PET-MAD-S 1.6 (machine-learned potential) run on ordered SrSn0.75Si0.25 in Pmm2 finished: cell volume V = 264.5 Å³, number of atoms in the cell = 8
SevenNet-0 (machine-learned potential) run on Fe2Sb in P4/nmm (remark: doubtful: it relaxed to a cell whose proportions differ from the given one's by over 8%) finished: cell volume V (Z = 2) = 90.84 Å³
DFT (r2SCAN) run on BaTiS3 in P4mm finished: cell volume V (Z = 1) = 113.1 Å³
Stillinger-Weber (force field) run on ordered Hg0.75Zn0.25S in Amm2 finished: cell volume V (16 atoms) = 379.9 Å³
DFT (r2SCAN) run on KBa2SrTi2Ta2O12 in P63/mmc finished: cell volume V (Z = 2) = 528.4 Å³, volume per atom = 13.21 Å³
DFT (r2SCAN) run on Pb3Hf2SnO9 in Pm finished: cell volume V = 211.0 Å³, number of atoms in the cell = 15
hybrid DFT (HSE06) run on In2SnS in R-3m finished: cell volume V (hexagonal axes, 12 atoms) = 303.1 Å³
DFT (r2SCAN) run on double perovskite La2MgTiO6 finished: cell volume V (20 atoms) = 243.8 Å³
r²SCAN+rVV10 run on Cs2RbTaTe4 in I-42m finished: cell volume V (Z = 2) = 720.5 Å³
PET-OMat-S (machine-learned potential) run on ordered Mo0.5W0.5O3 in P4mm finished: cell volume V (8 atoms) = 114.4 Å³
DFT (PBEsol) run on Hg2STe in P-4m2 (remark: doubtful) finished: cell volume V = 119.6 Å³, number of formula units Z = 1
DFT (PBEsol) run on Mo2RuCu in P4mm finished: cell volume V (4 atoms) = 55.83 Å³